First-principles data

At the r2SCAN level, In2Se (Pn-3m) shows a unit cell volume of 308.5 Å³ and a number of formula units Z of 2.
According to r²SCAN+rVV10, RbCdAuSe2 (Cmme) has a unit cell volume of 570.6 Å³, a number of atoms in the cell of 20 and a volume per atom of 28.53 Å³.